Computed values

1. WTaC [P3m1, No. 156]: DFT (r2SCAN) unscreened free-electron (Drude) plasma energy 5.85 eV, minimum unscreened plasma energy over polarizations 5.61 eV, position of the lowest plasmon resonance 23.73 eV, solar absorptance of an opaque sample 42 %, light transmittance τv of a 10 nm layer 23 %, width of the energy range where the principal components of Re ε differ in sign 0.00 eV
2. Ni2FeScC [P4/mmm, No. 123]: DFT (r2SCAN) average QTAIM atomic volume of Sc 10.1 Å³, average QTAIM atomic volume of Fe 12.5 Å³, average QTAIM atomic volume of Ni 12.9 Å³, average QTAIM atomic volume of C 8.9 Å³